Simulation summary

r²SCAN, with independent particles gives L12 FeNi3 an imaginary refractive index k of the film at 365 nm of 3.48 and a film RI at 365 nm of 1.57. SevenNet-0 (machine-learned potential) predicts that UAg2Ge2 (space group I4/mmm, No. 139) has a lowest zone-centre optic mode frequency (negative when imaginary) of 58.15 1/cm. r²SCAN+rVV10 with HSE06 band edges predicts that a Sb-site vacancy in GeSb4S7 (space group P21/m, No. 11) (Wyck. 2e, frac. coords [0.85, 0.25, 0.45]) (remark: further charges may be stable) has an E(1-/1+) - E_VBM of 0.52 eV, an E_CBM - E(1-/1+) of 1.11 eV, an E(3-/1-) - E_VBM of 0.54 eV and an E_CBM - E(3-/1-) of 1.09 eV. r²SCAN+rVV10 gives C12H17NO3 (space group P-1, No. 2) a n(N 2p) per atom summed over filled states of 4.1 and a centre of gravity of the occupied N 2p states with respect to the top of the valence band of -4.80 eV. DFT (r2SCAN) predicts that the 151Eu Mössbauer parameters of EuSc3(BO3)4 (space group C2/c, No. 15) has an isomer shift (IS) at the Eu site relative to EuF3 of 0.3 mm/s. DFT-PBEsol gives CsMg4Sb3 (space group P4/mmm, No. 123) an enthalpy of formation of -0.50 eV per atom. r²SCAN+rVV10 gives amorphous La88Al12 oxide (remark: a learned potential made the glass) a mean Born effective charge of aluminum of 2.58 e, a mean Born effective charge of lanthanum of 4.03 e and a mean Born effective charge of oxygen of -2.57 e. r²SCAN+rVV10 predicts that amorphous hafnium lanthanum oxynitride (Hf0.59La0.41O1.113N0.455) (remark: a learned potential made the glass) has a Cahill–Pohl κ_min at 300 K of 0.76 W/(m K), a high-temperature amorphous limit of thermal conductivity (Cahill–Pohl) of 0.82 W/(m K), a longitudinal wave velocity of 4.43 km s⁻¹ and a transverse elastic wave velocity of 2.26 km s⁻¹. r²SCAN+U gives Rb2MnU3O11 (space group R-3c, No. 167) an average spin moment per Mn atom including induced moments of 5 μ_B. DFT (r2SCAN) predicts that Hf3Ni2Pt2As4 (space group Pm, No. 6) (remark: metallic, and in good metals electrons carry most of the heat) has a bulk/shear modulus ratio of 2.29, a longitudinal sound velocity of 4.11 km s⁻¹, a shear-wave speed cs of 2.16 km s⁻¹, a mean sound speed of 2.41 km s⁻¹, a Debye temperature θD of 280 K and a minimum lattice thermal conductivity of 0.71 W/(m K). DFT (r2SCAN) predicts that ScMn7Fe5 (space group Cm) has a ρλ product along the least favorable axis of 33.0 ×10⁻¹⁶ Ω m² and a charge-current spin polarization Pj of 39 %. r²SCAN+rVV10 predicts that BiI2F (space group Immm, No. 71) has an enthalpy of formation of -1.16 eV per atom. DFT (r2SCAN) gives NbPtAu (space group Cmcm, No. 63) an ε″ (interband, 0.5 eV) of 74, an ε″ (interband, 0.75 eV) of 56, an ε″ (interband, 1 eV) of 47, an ε″ (interband, 1.25 eV) of 40, an ε″ (interband, 1.5 eV) of 36 and an ε″ (interband, 2 eV) of 23. DFT (r2SCAN) predicts that Mo9NiSi6 (space group I-42m, No. 121) has a shortest Ni–Si bond length of 2.43 Å, a shortest Mo–Ni bond length of 2.45 Å, a NN Si–Si separation of 2.45 Å and a shortest Mo–Si bond length of 2.53 Å. r²SCAN+rVV10 with HSE06 band edges gives the Fd-3m LiZn (111)/Pca21 ZrO2 (100) contact (remark: this method failed a lab check: a barrier's change between two metals on one substrate) a barrier height ΦBn of 0.95 eV and a barrier height ΦBp of 4.55 eV. DFT (r2SCAN) gives BaSr2Cu2 (space group P4/mbm, No. 127) a ρλ product along the least favorable axis of 49.4 ×10⁻¹⁶ Ω m². DFT-PBEsol predicts that Nb5Ag (space group Cmmm) has an elastic Debye temperature θD of 332.2 K. r²SCAN with HSE06 band edges gives a Sm atom occupying a Mg lattice site in olivine-type Mg2SiS4 (space group Pnma, No. 62) (Wyckoff position 4c at (0.23, 0.25, 0.49), growth conditions giving the defect its lowest formation energy) an E_form (EF at midgap) of 0.62 eV. r²SCAN+rVV10 with HSE06 band edges predicts that Cmc21 Si2N2O(100) on P42/mnm ZnF2(101) has a VBO (Si2N2O − ZnF2) of 0.96 eV and a CBO (Si2N2O − ZnF2) of 1.46 eV. DFT (r2SCAN) predicts that Ni8Ge2Sb (space group C2/m, No. 12) has a density of states at the Fermi level of 0.64 per eV per atom. HSE06+SOC gives conduction electrons in Bi3AsS6 (space group Cmc21, No. 36) a maximum power factor divided by relaxation time at 300 K of 14 ×10¹⁰ W/(m K² s), a maximum power factor divided by relaxation time at 600 K of 18 ×10¹⁰ W/(m K² s) and a maximum power factor divided by relaxation time at 900 K of 20 ×10¹⁰ W/(m K² s). DFT (r2SCAN) predicts that MoFe2Pt3 (space group P4/mmm, No. 123) has a bulk modulus of 238 GPa. hybrid DFT (HSE06) predicts that K2NaInBi2 (space group Ibam, No. 72) has a calculated smallest direct band-gap energy Eg,dir of 0.64 eV. r²SCAN with HSE06 band edges predicts that C on N's site in SrSi7N10 (space group Pc) (site 2a at 0.63 0.13 0.3) has a zero-phonon line (ZPL) for electron capture at q = 0 of 3.54 eV, a lattice relaxation energy for electron capture by the 0 charge state of 1.21 eV, an average phonon energy ⟨ħω⟩ for electron trapping at a defect of charge 0 of 75 meV, a HR factor S, lower limit (e⁻ capture, charge state 0) of 16.1, a classical nonradiative multiphonon (NMP) barrier for electron capture in charge state 0 of 1.13 eV and a peak emission energy Eem for electron capture at charge 0 (if radiative) of 2.34 eV.